1. As1 Ba1 Ca1 (space group I4/mmm): r²SCAN+rVV10 E_hull 2 meV atom⁻¹, atomisation energy per atom 3.68 eV per atom, D(E_F) 0.23 per eV per atom, Sommerfeld constant without mass enhancement 1.59 mJ/(mol K²), ρ 4.36 g/cc
2. La4NiPdN4 (space group Cmmm), +3.6% biaxial strain in the (001) plane, other dimensions held: PBEsol+DMFT electronic specific heat coefficient 0.36 mJ/(mol K²)
3. Co4 Cu3 (space group I4/mmm), uniaxial [100] strain of -2%: PBEsol+DMFT electronic specific heat coefficient 88.97 mJ/(mol K²)
4. HfCr2 (space group P63/mmc): DFT-r2SCAN E_hull 107 meV atom⁻¹, atomisation energy per atom 4.34 eV per atom, D(E_F) 0.57 per eV per atom, Sommerfeld constant without mass enhancement 4.02 mJ/(mol K²), ΔE_f with SOC 0.102 eV per atom
5. CrFe2Rh (space group I4/mmm): PBEsol+DMFT electronic specific heat coefficient 26.000 mJ/(mol K²)
6. LaPdZn2In (space group Imm2): DFT-r2SCAN E_hull 66 meV atom⁻¹, atomisation energy per atom 3.23 eV per atom, D(E_F) 0.63 per eV per atom, Sommerfeld constant without mass enhancement 7.40 mJ/(mol K²), ρ 7.73 g/cc
7. Co1 Mn4 Ti5 (space group P4/mmm): PBEsol+DMFT electronic specific heat coefficient 27.77 mJ/(mol K²)
8. C2 Te1 Y4 (space group Cmcm): DFT-r2SCAN E_hull 26 meV atom⁻¹, atomisation energy per atom 5.64 eV per atom, D(E_F) 0.35 per eV per atom, Sommerfeld constant without mass enhancement 5.81 mJ/(mol K²), ρ 5.57 g/cc, ΔE_f with SOC -0.782 eV per atom
9. Pt7 Rh2 (space group Fmmm): PBEsol+DMFT electronic specific heat coefficient 51.138 mJ/(mol K²)
10. Ca1 Sr1 Te2 (space group R-3m): r²SCAN+rVV10 C_V at 50 K 47.6 J/(mol K), C_V at 100 K 79.6 J/(mol K), C_V at 200 K 94.0 J/(mol K), C_V at 298 K 97.2 J/(mol K), C_V at 600 K 99.2 J/(mol K), C_V at 1000 K 99.6 J/(mol K)
11. Co6 Mo1 V1 (space group P4/mmm): DFT-r2SCAN E_hull 125 meV atom⁻¹, atomisation energy per atom 4.75 eV per atom, D(E_F) 0.39 per eV per atom, Sommerfeld constant without mass enhancement 7.44 mJ/(mol K²), ρ 9.42 g/cc
12. Cr2 Ni1 Te2 (space group Ibam): r²SCAN+rVV10 E_hull 116 meV atom⁻¹, atomisation energy per atom 3.69 eV per atom, D(E_F) 0.21 per eV per atom, Sommerfeld constant without mass enhancement 2.45 mJ/(mol K²), ρ 6.76 g/cc, ΔE_f with SOC -0.196 eV per atom
13. Nb2 Si6 Ta1 (space group C222): PBEsol+DMFT electronic specific heat coefficient 8.379 mJ/(mol K²)
14. Y2PSe (space group Pmmn): DFT-r2SCAN E_hull 10 meV atom⁻¹, atomisation energy per atom 5.58 eV per atom, D(E_F) 0.27 per eV per atom, Sommerfeld constant without mass enhancement 2.56 mJ/(mol K²), ρ 5.09 g/cc
15. Ba4 Pd2 Pt1 (space group I-42d): DFT-r2SCAN E_hull 36 meV atom⁻¹, atomisation energy per atom 3.76 eV per atom, D(E_F) 0.44 per eV per atom, Sommerfeld constant without mass enhancement 7.28 mJ/(mol K²), ρ 6.84 g/cc, ΔE_f with SOC -0.586 eV per atom
16. Cu4 Nb1 Rh1 (space group F-43m): DFT-r2SCAN E_hull 6 meV atom⁻¹, atomisation energy per atom 4.72 eV per atom, D(E_F) 0.20 per eV per atom, Sommerfeld constant without mass enhancement 2.76 mJ/(mol K²), ρ 9.84 g/cc
17. H7 La1 Mn1 Ni4 (space group F-43m): DFT-r2SCAN E_hull 123 meV atom⁻¹, atomisation energy per atom 3.49 eV per atom, D(E_F) 0.19 per eV per atom, Sommerfeld constant without mass enhancement 5.7 mJ/(mol K²), ρ 6.57 g/cc
18. Zr3RhIr2Zn3 (space group P-62m): DFT-r2SCAN E_hull 63 meV atom⁻¹, atomisation energy per atom 5.30 eV per atom, D(E_F) 0.84 per eV per atom, Sommerfeld constant without mass enhancement 17.82 mJ/(mol K²), ρ 10.56 g/cc, ΔE_f with SOC -0.720 eV per atom
19. Ga2 Mg3 Sr1 (space group Immm): DFT-r2SCAN E_hull 61 meV atom⁻¹, atomisation energy per atom 2.37 eV per atom, D(E_F) 0.31 per eV per atom, Sommerfeld constant without mass enhancement 4.44 mJ/(mol K²), ρ 3.45 g/cc
20. Na1 Se2 V1 (space group R-3m): DFT-r2SCAN E_hull 0.0 meV atom⁻¹, atomisation energy per atom 3.85 eV per atom, D(E_F) 0.15 per eV per atom, Sommerfeld constant without mass enhancement 1.40 mJ/(mol K²), ρ 4.60 g/cc [expt.: density 4.63 g/cm³ (type II, NaCrS2 type, 300 K, X-ray density, X-ray diffraction)]
21. Ba4RhO (space group Cmcm): DFT-r2SCAN E_hull 106 meV atom⁻¹, atomisation energy per atom 3.70 eV per atom, D(E_F) 0.50 per eV per atom, Sommerfeld constant without mass enhancement 7.02 mJ/(mol K²), ρ 4.80 g/cc
22. Al5P3Se3 (space group Pmm2): DFT-r2SCAN C_V at 50 K 52 J/(mol K), C_V at 100 K 116 J/(mol K), C_V at 200 K 199 J/(mol K), C_V at 298 K 234 J/(mol K), C_V at 600 K 263 J/(mol K), C_V at 1000 K 271 J/(mol K)
23. Mn1 P2 Rh1 Sr1 (space group I-4m2): PBEsol+DMFT electronic specific heat coefficient 7.290 mJ/(mol K²)
24. Al1 F6 In1 Sn1 (space group Cm): r²SCAN+rVV10 C_V at 50 K 58.5 J/(mol K), C_V at 100 K 105.3 J/(mol K), C_V at 200 K 163.8 J/(mol K), C_V at 298 K 190.8 J/(mol K), C_V at 600 K 214.2 J/(mol K), C_V at 1000 K 220.5 J/(mol K)
25. Ca1 Mg3 O4 (space group Cmmm): DFT-r2SCAN C_V at 50 K 6.4 J/(mol K), C_V at 100 K 44.8 J/(mol K), C_V at 200 K 119.2 J/(mol K), C_V at 298 K 154.4 J/(mol K), C_V at 600 K 186.4 J/(mol K), C_V at 1000 K 194.4 J/(mol K)
26. Ti6Co16Si7 (space group Fm-3m): DFT-r2SCAN entropy of lattice vibrations at 50 K 20 J/(mol K), entropy of lattice vibrations at 100 K 139 J/(mol K), entropy of lattice vibrations at 200 K 438 J/(mol K), entropy of lattice vibrations at 298 K 673 J/(mol K), entropy of lattice vibrations at 600 K 1143 J/(mol K), entropy of lattice vibrations at 1000 K 1502 J/(mol K)
27. BiSc3S6 (space group P21/m): DFT-r2SCAN C_V at 50 K 50 J/(mol K), C_V at 100 K 130 J/(mol K), C_V at 200 K 205 J/(mol K), C_V at 298 K 227 J/(mol K), C_V at 600 K 244 J/(mol K), C_V at 1000 K 247 J/(mol K)
28. Al3 Ni2 Ti3 (space group P-62m): DFT-r2SCAN E_hull 59 meV atom⁻¹, atomisation energy per atom 4.75 eV per atom, D(E_F) 0.73 per eV per atom, Sommerfeld constant without mass enhancement 13.68 mJ/(mol K²), ρ 4.82 g/cc
29. Si1 Y1 Zn1 (space group I41md): DFT-r2SCAN E_hull 14 meV atom⁻¹, atomisation energy per atom 4.13 eV per atom, D(E_F) 0.38 per eV per atom, Sommerfeld constant without mass enhancement 2.70 mJ/(mol K²), ρ 5.15 g/cc
30. Au1 In2 Ni1 (space group P-3m1): DFT-r2SCAN E_hull 31 meV atom⁻¹, atomisation energy per atom 3.44 eV per atom, D(E_F) 0.40 per eV per atom, Sommerfeld constant without mass enhancement 3.76 mJ/(mol K²), ρ 10.24 g/cc, ΔE_f with SOC -0.231 eV per atom
31. B20 CoSi (space group P213): PBEsol+DMFT electronic specific heat coefficient 0.964 mJ/(mol K²) [expt.: Sommerfeld coefficient 1.3 mJ/(mol K²)]
32. C1 Si2 Sr1 W2 (space group P4/mmm): DFT-r2SCAN E_hull 91 meV atom⁻¹, atomisation energy per atom 6.01 eV per atom, D(E_F) 0.44 per eV per atom, Sommerfeld constant without mass enhancement 6.30 mJ/(mol K²), ρ 8.77 g/cc, ΔE_f with SOC -0.219 eV per atom